Simulation summary

Task: estimate the r2SCAN with HSE06 band edges result for a S substitutional on O in β-Mg₂P₂O₇ (space group C2/m) (site 8j at 0.23 0.15 0.22, in the growth that favours it most) (remark: further charges may be stable).
Answer: formation energy with Fermi level in mid gap 1.10 eV

Q: What does r2SCAN with HSE06 band edges give for the O self-interstitial in hexagonal La₂O₃ (space group P3̄m1) (in the growth that favours it most)?
A: The formation energy with Fermi level in mid gap is 0.44 eV.

Task: estimate the r2SCAN with HSE06 band edges result for Zn on Mg's site in K2MgH4 (space group I4/mmm) (in equilibrium with the phases into which the crystal would decompose).
Answer: formation energy with Fermi level in mid gap 1.47 eV

Task: estimate the r2SCAN with HSE06 band edges result for Zn on Mg's site in Mg2HgZnS4 (space group I-42m) (in the growth that favours it most) (remark: further charges may be stable).
Answer: formation energy with Fermi level in mid gap 0.02 eV

Q: What does r2SCAN+rVV10 with HSE06 band edges give for the Ge self-interstitial in beta-GeSe₂ (space group P2₁/c) (in the growth that favours it most) (remark: further charges may be stable)?
A: The formation energy with Fermi level in mid gap is 1.39 eV.

Task: estimate the r2SCAN with HSE06 band edges result for a N substitutional on O in monoclinic ordered Mg₀.₁₂₅Zn₀.₈₇₅O (space group Cm) (site 2a at 0.28 0 0.67, in the growth that favours it most).
Answer: formation energy with Fermi level in mid gap 2.39 eV

Task: estimate the r2SCAN with HSE06 band edges result for a Eu substitutional on Ca in clinopyroxene ZnCaGe₂O₆ (space group C2/c) (in the growth that favours it most).
Answer: formation energy with Fermi level in mid gap -0.44 eV

Task: estimate the r2SCAN+rVV10 with HSE06 band edges result for interstitial K in KBiS2 (space group R-3m) (in the growth that favours it most).
Answer: formation energy with Fermi level in mid gap 1.75 eV

Q: What does r2SCAN+rVV10 with HSE06 band edges give for a Zn-on-Mg antisite in tetragonal Zn₂CdMgSe₄ (space group I4̄2m) (in the growth that favours it most)?
A: The formation energy with Fermi level in mid gap is -0.06 eV.

Q: What does r2SCAN with HSE06 band edges give for a Ho substitutional on Sc in B-type Sc₂O₃ (site 4i at 0.14 0 0.49, in the growth that favours it most)?
A: The formation energy with Fermi level in mid gap is 0.27 eV.

Task: estimate the r2SCAN with HSE06 band edges result for a Cl interstitial defect in 4H-SiC (space group P6₃mc) (in the growth that favours it most).
Answer: formation energy with Fermi level in mid gap 9.91 eV

Q: What does r2SCAN+rVV10 with HSE06 band edges give for a Dy substitutional on Ca in monoclinic Al₂CaBa₂P₄ (space group C2/m) (in the growth that favours it most)?
A: The formation energy with Fermi level in mid gap is -0.22 eV.